First-principles data

| Crystal | Symmetry | Functional | Remark | Result |
|---|---|---|---|---|
| mercury platinum oxide (HgPt<sub>2</sub>O<sub>6</sub>) | No. 58 | GGA-PBEsol | - | cell volume V 205.4 Å³; number of atoms in the cell 18 |
| ScCuSn intermetallic | No. 186 | HISS | - | unit cell volume 114.5 Å³; number of atoms in the cell 6; volume per atom 19.08 Å³ |
| Be<sub>2</sub>Pd<sub>3</sub> intermetallic | No. 69 | GGA-PBE | doubtful: it relaxed to a cell whose proportions differ from the given one's by over 8% | cell volume 242.6 Å³; number of atoms in the cell 20 |
| HfTiNbGa intermetallic | No. 99 | r²SCAN | - | unit cell volume (4 atoms) 71.48 Å³ |
| Ga3AlBP5 | R3m | GFN1-xTB (tight binding) | - | unit cell volume (hexagonal axes, Z = 3) 606.5 Å³ |
| titanium germanide (TiGe) | No. 62 | r²SCAN | - | volume of the unit cell (Z = 4) 127.5 Å³ |
| Al<sub>3</sub>PAs<sub>2</sub> | No. 156 | GFN1-xTB (tight binding) | - | cell volume V 258.6 Å³; number of formula units Z 2 |
| cadmium hafnium zirconium oxide (Cd<sub>2</sub>HfZrO<sub>6</sub>) | No. 225 | GGA-PBE | - | volume of the unit cell (40 atoms) 560.3 Å³ |
| yttrium silver palladium oxide (YAg<sub>3</sub>PdO<sub>4</sub>) | No. 62 | HSE | - | unit-cell volume (Z = 4) 539.3 Å³; volume per atom 14.98 Å³ |
| chalcopyrite CuInTe<sub>2</sub> | - | r²SCAN | - | unit-cell volume 485.1 Å³; number of atoms in the cell 16; volume per atom 30.32 Å³ |
| barium silver copper sulfide (BaAgCuS<sub>2</sub>) | No. 156 | r²SCAN | - | unit cell volume 111.9 Å³; number of formula units Z 1; volume per atom 22.38 Å³ |
| tungsten molybdenum selenide (WMoSe<sub>4</sub>) | No. 8 | r²SCAN+D3(BJ) | - | volume of the conventional unit cell 246.2 Å³; number of formula units Z 2 |
| In<sub>4</sub>Sb<sub>3</sub>P | No. 215 | r²SCAN | - | volume of the unit cell (8 atoms) 261.1 Å³ |
| niobium molybdenum nitride (NbMo<sub>3</sub>N<sub>4</sub>) | No. 186 | r²SCAN | - | volume of the conventional unit cell (16 atoms) 163.7 Å³ |
| Mg<sub>2</sub>Ti<sub>3</sub>C<sub>2</sub>O<sub>3</sub> | No. 166 | GGA-PBEsol | - | unit cell volume (hexagonal axes, 30 atoms) 291.0 Å³ |
| La4IrZn3 | P4/mmm | GGA-PBEsol | - | volume of the conventional unit cell (Z = 1) 194.2 Å³ |
| platinum iridium silicide (PtIrSi) | No. 216 | PET-OMat-S (machine-learned potential) | - | cell volume V (Z = 4) 183.4 Å³ |
| K<sub>2</sub>Zn(CO<sub>3</sub>)<sub>2</sub> | No. 12 | r²SCAN | - | unit-cell volume 263.8 Å³; number of formula units Z 2 |
| Cd<sub>2</sub>SeTe | No. 166 | PET-OMAD-S (machine-learned potential) | - | unit cell volume (hexagonal axes) 295.3 Å³; number of formula units Z 3; volume per atom 24.61 Å³ |
| BaSrZnTeO6 | F-43m | PBEsol+U | - | cell volume V (40 atoms) 507.5 Å³; volume per atom 12.69 Å³ |
| strontium nickel bromide (SrNiBr<sub>6</sub>) | No. 166 | GGA-PBEsol | - | volume of the unit cell (hexagonal axes) 675.1 Å³; number of atoms in the cell 24; volume per atom 28.13 Å³ |
| hafnium sulfide (HfS<sub>3</sub>) | No. 11 | r²SCAN+D4 | - | unit cell volume (Z = 2) 165.3 Å³ |
| Ti<sub>3</sub>Te<sub>2</sub>Se | No. 155 | optB88-vdW | - | unit cell volume (hexagonal axes) 368.4 Å³; number of formula units Z 3 |
| RuCu2 | P-3m1 | PET-OMat-S (machine-learned potential) | - | cell volume 38.10 Å³; number of atoms in the cell 3; volume per atom 12.70 Å³ |
| Ga<sub>4</sub>PAs<sub>3</sub> | No. 38 | PET-MAD-S 1.6 (machine-learned potential) | - | unit-cell volume 354.5 Å³; number of formula units Z 2 |
| TlSnGe<sub>2</sub>Br<sub>8</sub> | No. 2 | r²SCAN+rVV10 | - | volume of the conventional unit cell (12 atoms) 397.9 Å³; volume per atom 33.16 Å³ |
| cadmium manganese sulfide (Cd<sub>3</sub>Mn<sub>2</sub>S<sub>5</sub>) | No. 119 | r²SCAN | - | conventional cell volume (20 atoms) 474.2 Å³; volume per atom 23.71 Å³ |
| alpha-WO<sub>3</sub> | No. 129 | r²SCAN+U+rVV10 | - | unit cell volume (8 atoms) 110.6 Å³ |
| Ga6Al2TeSe7 | P3m1 | PET-OMat-S+D3(BJ) (machine-learned potential) | - | unit-cell volume 402.2 Å³; number of formula units Z 1 |
| WReSiN<sub>3</sub> | No. 164 | r²SCAN | - | unit-cell volume 128.4 Å³; number of atoms in the cell 12 |
| rocksalt SnSb | - | optB86b-vdW | - | volume of the unit cell 232.5 Å³; number of atoms in the cell 8 |
| calcium protactinium phosphide (CaPaP<sub>2</sub>) | No. 166 | r²SCAN | - | cell volume V (hexagonal axes, Z = 3) 285.1 Å³ |